First-principles data

Ba2CaAl2P4 (C2/m), at 300 K / r²SCAN+rVV10 / median speed (heat carriers along the worst direction): 1.9 km/s / median lifetime (heat carriers along the worst direction): 22 ps
RuTa3S6 (P6_322) / r2SCAN meta-GGA / quadrupole coupling size (S): 8.30 MHz / highest NQR line (S): 4.16 MHz
La4AuAl3 (P4/mmm) / r2SCAN meta-GGA / states at Fermi level with spin-orbit coupling: 0.74 per eV per atom
Ag(O2)F2 (C2/m) / r²SCAN+rVV10 / field gradient Vzz (Ag): -14.1 ×10²¹ V/m² / field gradient's asymmetry (Ag): 0.66 / field gradient Vzz (O): 14.3 ×10²¹ V/m² / field gradient's asymmetry (O): 0.02 / quadrupole coupling size (O): 8.82 MHz / highest NQR line (O): 2.65 MHz
SrZn2O3 (Cmc2_1) / r2SCAN meta-GGA / density: 5.21 g/cm³ / energy above competing phases: 23 meV/atom / cohesive energy: 4.28 eV/atom
YCu2Al4 (Pnma) / r2SCAN meta-GGA / field gradient Vzz (Y): 4.01 ×10²¹ V/m² / field gradient's asymmetry (Y): 0.47
C4H12AgNS5 (Cc) / r²SCAN and r²SCAN+rVV10 (remark: signs depend on the cell's orientation) / electrons' part of the Pockels coefficient (r33): -2.14 pm/V / electrons' part of the Pockels coefficient (r31): 1.90 pm/V / electrons' part of the Pockels coefficient (r53): 2.15 pm/V / electrons' part of the Pockels coefficient (r11): 1.24 pm/V / electrons' part of the Pockels coefficient (r23): 0.61 pm/V / electrons' part of the Pockels coefficient (r21): 0.82 pm/V
SnB2TiS6 (R-3) / DFT-LDA / lowest optical phonon at the zone centre (negative if imaginary): 46.08 cm⁻¹